At the r2SCAN+U level, EuCrAmSnO6 (F-43m) shows a local magnetic moment on Eu of 6.58 Bohr magnetons, a local magnetic moment on Cr of -2.36 Bohr magnetons, a local magnetic moment on Am of 6.09 Bohr magnetons and a local magnetic moment on O of -0.04 Bohr magnetons. According to r2SCAN with HSE06's shift, amorphous Ge-Sb-Se-Te (26 at.% Sb, 20 at.% Se and 14 at.% Te, balance Ge) (remark: a learned potential made the glass) has a RI at 1550 nm of 4.774. According to PBEsol, ordered Sn0.5Si0.5O2 (Cmmm) has a lowest q = 0 optical phonon frequency ν_opt (minus sign if imaginary) of 135.7 cm⁻¹, a directionally averaged lattice thermal conductivity κL at 300 K of 28.30 W/mK and an average κL at 300 K (isotopically pure) of 29.41 W/mK. According to r2SCAN, Y7B3 (Pmma) has a ΔEf of -0.26 eV/atom. At the r2SCAN+rVV10 level, the Y2C3(110) [I-43d]/V3Sn(110) [Pm-3n] interface shows an interfacial work of separation of 4.20 J m-2, a shortest distance across the interface of 1.92 Å and a contact potential Vc of -1.12 eV. According to r2SCAN, harmonic, polonium(IV) oxide (Pa-3) has a lowest Γ-point optical phonon frequency (r2SCAN, negative if imaginary) of -133 cm⁻¹, a r2SCAN wavenumber of the highest optical mode at Γ excluding the non-analytical term of 546 cm⁻¹, a softest cell-doubling zone-boundary phonon in r2SCAN (imaginary frequencies given as negative) of -117 cm⁻¹, a max. imag. phonon freq. (r2SCAN, listed as negative, 0 if none) of -133 cm⁻¹ and a phonon cutoff frequency from r2SCAN of 559 cm⁻¹. According to HISS, Cd6SnSi5P9As3 (P1) (small pair separation) has a calculated largest eigenvalue gap in the neighborhood of the Fermi level of 2.166 eV and a calculated energy separation between the highest filled and lowest empty states of 2.166 eV. At the HSE06+D3(BJ) level, TaW3Se7Te (P3m1) (remark: doubtful: it includes the strain energy of another functional's geometry) shows a ΔEf of -0.59 eV/atom. At the r2SCAN level, Zr2Ni3Sn2 (R3m) shows a spectral position of the reflectivity minimum of 440 nm and a dip reflectance of 44 %. At the r2SCAN level, CaCrO4·H2O (Pbca) shows an electron DOS effective mass of 14 mₑ, a Nc at 300 K of 1.3e+21 cm^-3, a gap to the next-higher conduction band of 0.00 eV, an effective mass of a hole (m*h) of 12 mₑ, a m*_DOS,h of 10 mₑ and a hole effective density of states (Nv) at 300 K of 8.5e+20 cm^-3. At the r2SCAN level, InFeB2O6 (R-3) (remark: not the ground state) shows a lowest q = 0 optical phonon frequency ν_opt (minus sign if imaginary) of 178.4 cm⁻¹. At the r2SCAN+U level, CuFeAlO4 (P21) shows a one-dimensional rms displacement of Cu atoms at 298 K of 0.071 Å, a one-dimensional rms displacement of Fe atoms at 298 K of 0.066 Å, a one-dimensional rms displacement of Al atoms at 298 K of 0.067 Å and a one-dimensional rms displacement of O atoms at 298 K of 0.079 Å.